DFT results

ZnNiRhCa$_{2}$ (Imm2, #44) | PBEsol+DMFT | largest lasting moment of a d shell in the paramagnet: 0.072 μB | largest instantaneous moment of a d shell: 0.947 μB | mass enhancement of the quasiparticles: 1.158
spinel Ni$_{2}$GeO$_{4}$, [110] axis strained uniaxially by +1.5% | PBEsol+DMFT | largest lasting moment of a d shell in the paramagnet: 1.876 μB | largest instantaneous moment of a d shell: 1.909 μB
PtCr (P4/mmm, #123), [001] axis strained uniaxially by -2% | PBEsol+DMFT | largest lasting moment of a d shell in the paramagnet: 2.156 μB | largest instantaneous moment of a d shell: 2.884 μB
Zn$_{6}$CuMn (Fm$\bar{3}$m, #225) | PBEsol+DMFT (remark: not the ground state) | largest lasting moment of a d shell in the paramagnet: 2.314 μB | largest instantaneous moment of a d shell: 2.769 μB
Ti$_{5}$Co$_{6}$Ta (Cmmm, #65) | PBEsol+DMFT | largest lasting moment of a d shell in the paramagnet: 0.477 μB | largest instantaneous moment of a d shell: 1.622 μB | mass enhancement of the quasiparticles: 1.621
CuPb$_{2}$O$_{2}$F$_{2}$ (I4/mmm, #139), keeping the Ba$_{2}$CuO$_{2}$F$_{2}$ lattice | PBEsol+DMFT | largest lasting moment of a d shell in the paramagnet: 0.825 μB | largest instantaneous moment of a d shell: 0.929 μB
CrV2MoN4 (P-3m1), P-3m1 order with 18% unlike pairs | PBEsol+DMFT | largest lasting moment of a d shell in the paramagnet: 0.558 μB | largest instantaneous moment of a d shell: 1.954 μB | mass enhancement of the quasiparticles: 1.442
NbSeS (P-3m1), P-3m1 order with 12% unlike pairs | PBEsol+DMFT | largest lasting moment of a d shell in the paramagnet: 0.155 μB | largest instantaneous moment of a d shell: 1.706 μB | mass enhancement of the quasiparticles: 1.118
Co$_{6}$SiSb (P4/mmm, #123), [001] axis strained uniaxially by -1.5% | PBEsol+DMFT | largest lasting moment of a d shell in the paramagnet: 0.593 μB | largest instantaneous moment of a d shell: 1.520 μB | mass enhancement of the quasiparticles: 1.736
Nb$_{7}$BaO$_{9}$ (P4/mmm, #123), Cd at the Nb position ($\mathrm{Cd_{Nb}}$) (site 3 of 3), 14.3% Cd substitution | PBEsol+DMFT | largest lasting moment of a d shell in the paramagnet: 0.185 μB | largest instantaneous moment of a d shell: 1.591 μB
Au$_{2}$AgCuBa$_{4}$O$_{8}$ (I4/mmm, #139), pressure: 2.5 GPa | PBEsol+DMFT | largest lasting moment of a d shell in the paramagnet: 0.054 μB | largest instantaneous moment of a d shell: 0.790 μB | mass enhancement of the quasiparticles: 1.012
WNb$_{4}$ (I4/m, #87) | PBEsol+DMFT | largest lasting moment of a d shell in the paramagnet: 0.108 μB | largest instantaneous moment of a d shell: 1.732 μB | mass enhancement of the quasiparticles: 1.093
Au$_{5}$Fe (Cmmm, #65) | PBEsol+DMFT (remark: not the ground state) | largest lasting moment of a d shell in the paramagnet: 2.799 μB | largest instantaneous moment of a d shell: 2.875 μB
perovskite-type Mn$_{4}$C, [001] axis strained uniaxially by +1.2% | PBEsol+DMFT | largest lasting moment of a d shell in the paramagnet: 2.649 μB | largest instantaneous moment of a d shell: 3.183 μB
Zn$_{5}$Pt$_{5}$La$_{2}$ (Pmmm, #47), Fe at the Pt position ($\mathrm{Fe_{Pt}}$) (next to 6 Zn), site fraction 1/10 | PBEsol+DMFT | largest lasting moment of a d shell in the paramagnet: 2.499 μB | largest instantaneous moment of a d shell: 2.670 μB
Co$_{6}$IrTi (P4/mmm, #123) | PBEsol+DMFT | largest lasting moment of a d shell in the paramagnet: 0.389 μB | largest instantaneous moment of a d shell: 1.605 μB
L12 Pt$_{3}$Fe (Pm$\bar{3}$m, #221), (001) biaxial strain, ε$_{∥}$ = +1.6%, ε$_{⊥}$ = 0 | PBEsol+DMFT (remark: not the ground state) | largest lasting moment of a d shell in the paramagnet: 2.924 μB | largest instantaneous moment of a d shell: 3.060 μB
CrSe$_{2}$ (Pa$\bar{3}$, #205), keeping the CrS$_{2}$ lattice | PBEsol+DMFT | largest lasting moment of a d shell in the paramagnet: 2.519 μB | largest instantaneous moment of a d shell: 2.925 μB
Ga$_{2}$Zn$_{2}$VZrHf$_{2}$ (C222, #21) | PBEsol+DMFT | largest lasting moment of a d shell in the paramagnet: 0.901 μB | largest instantaneous moment of a d shell: 2.099 μB | mass enhancement of the quasiparticles: 1.439
PtV$_{3}$N (Pm$\bar{3}$m, #221) | PBEsol+DMFT | largest lasting moment of a d shell in the paramagnet: 0.384 μB | largest instantaneous moment of a d shell: 1.889 μB | mass enhancement of the quasiparticles: 1.507
NiPdCo$_{3}$ (Cmcm, #63) | PBEsol+DMFT | largest lasting moment of a d shell in the paramagnet: 1.181 μB | largest instantaneous moment of a d shell: 1.734 μB | mass enhancement of the quasiparticles: 2.561
PdGeTe (F$\bar{4}$3m, #216) | PBEsol+DMFT | largest lasting moment of a d shell in the paramagnet: 0.015 μB | largest instantaneous moment of a d shell: 0.738 μB | mass enhancement of the quasiparticles: 1.012
MnTi$_{3}$Co$_{4}$ (Im$\bar{3}$m, #229) | PBEsol+DMFT | largest lasting moment of a d shell in the paramagnet: 3.481 μB | largest instantaneous moment of a d shell: 3.655 μB
MoW$_{4}$Ta$_{2}$ (R$\bar{3}$m, #166), [0001] axis strained uniaxially by -0.8% | PBEsol+DMFT | largest lasting moment of a d shell in the paramagnet: 0.000 μB | largest instantaneous moment of a d shell: 1.707 μB | mass enhancement of the quasiparticles: 1.011